First-principles data

r2SCAN run on Mg4Zn3 (R-3) finished: D(EF) = 0.28 per eV per atom
G0W0@r²SCAN run on YMoN3 (C2/c), start: r²SCAN finished: lowest direct r2SCAN+G0W0 bandgap = 3.28 eV, energy difference between the lowest direct and fundamental quasiparticle gaps (G₀W₀, r²SCAN starting point) = 0.19 eV
HSE06 run on C24H28N2O6 (P-1) finished: calculated energy gap = 3.56 eV
r2SCAN run on delafossite AgRhO2 (R-3m), (0001) surface, ending in Ag over O, from the bulk band edges finished: conduction band minimum below the vacuum level = 4.40 eV
r2SCAN run on CrFeIr (P-6m2) finished: ρλ along the worst axis = 26.6 ×10⁻¹⁶ Ω m²
r²SCAN+rVV10 run on Bi4SnSe7 (P-3m1) finished: E_hull = 6 meV atom⁻¹, atomization energy per atom = 3.15 eV atom⁻¹, mass density = 7.27 g/cm³, ΔEf with SOC = -0.354 eV atom⁻¹ [measured: Bi4SnSe7 (trigonal): density 7.324 g/cm³ (calculated from X-ray cell)]
r2SCAN run on Mg2ScHf3N6 (C2/m) finished: stiffness matrix element C11 = 394 GPa, stiffness matrix element C12 = 113 GPa, stiffness matrix element C13 = 127 GPa, stiffness matrix element C22 = 478 GPa, stiffness matrix element C23 = 81.0 GPa, stiffness matrix element C33 = 427 GPa
MACE-MPA-0 (machine-learned potential) run on MnAu2Ga (Fm-3m) finished: cell volume per atom = 16.8 Å^3/atom